Calculated properties

- rhombohedral MgHfN2 (R-3m), carriers: holes: PBEsol, with HSE06's band energies hole mobility from full matrix elements, along the best axis 130 cm²/(V s), hole mobility in the basal plane, where the crystal is tetragonal, trigonal or hexagonal 130 cm²/(V s), hole mobility along c, where the crystal is tetragonal, trigonal or hexagonal 53 cm²/(V s), weighted hole mobility, the mobility times the density-of-states mass to the power 3/2 76 cm²/(V s), momentum relaxation time of holes 46 fs, size of the Seebeck coefficient with 10¹⁸ holes per cm³, by that model 450 μV/K